Simulation summary

crystal  space group  method  result
Ca2ScC3  Immm  rSCAN  unit cell volume 202.0 Å³; number of formula units Z 2
Na2Ca3AuSb3  Imm2  hybrid DFT (HSE06)  unit cell volume (Z = 2) 573.5 Å³
hexagonal Y$_3$CuSnS$_7$  P6$_3$, No. 173  DFT (r2SCAN)  unit cell volume 513.6 Å³; number of formula units Z 2; volume per atom 21.40 Å³
hexagonal Hf$_2$RuAl$_3$  P6$_3$/mmc, No. 194  DFT (r2SCAN)  unit cell volume 200.2 Å³; number of formula units Z 2; volume per atom 16.69 Å³
rhombohedral TiP$_2$S$_6$  R3, No. 146  r2SCAN+rVV10  unit cell volume (hexagonal axes, 27 atoms) 595.6 Å³
tetragonal WRu$_2$  I4/mmm, No. 139  PET-MAD-S 1.6 (machine-learned potential)  unit cell volume (Z = 2) 86.46 Å³
hexagonal Sc$_4$C$_2$PI  P-6m2, No. 187  r2SCAN+rVV10  unit cell volume 138.9 Å³; number of formula units Z 1
orthorhombic Pt$_3$Pd$_3$Ag$_3$AlIn$_2$  Cmm2, No. 35  DFT-PBEsol  unit cell volume 381.4 Å³; number of atoms in the cell 24
rhombohedral CdCl$_2$ (cadmium chloride)  R-3m, No. 166  PBE+D3  unit cell volume (hexagonal axes, 9 atoms) 228.8 Å³
trigonal LaYO$_3$ (lanthanum yttrium oxide)  P-3m1, No. 164  PET-OMAD-S (machine-learned potential)  unit cell volume 147.3 Å³; number of formula units Z 2
Y2C2Te  C2/c  DFT (r2SCAN)  unit cell volume 404.2 Å³; number of atoms in the cell 20
rhombohedral SrPbS$_2$  R-3m, No. 166  DFT-PBEsol  unit cell volume (hexagonal axes) 316.4 Å³; number of atoms in the cell 12; volume per atom 26.37 Å³
trigonal In$_3$AlN$_4$  P3m1, No. 156  SevenNet-0 (machine-learned potential)  unit cell volume 117.2 Å³; number of formula units Z 1
cubic TaMo$_{15}$  Pm-3m, No. 221  hybrid DFT (HSE06)  unit cell volume 248.4 Å³; number of atoms in the cell 16
delafossite PdCoO2  R-3m  HSEsol+SOC  unit cell volume (hexagonal axes) 118.4 Å³; number of atoms in the cell 12; volume per atom 9.863 Å³
monoclinic Pt$_3$BrCl$_5$  P2$_1$, No. 4  r2SCAN+rVV10  unit cell volume (18 atoms) 407.7 Å³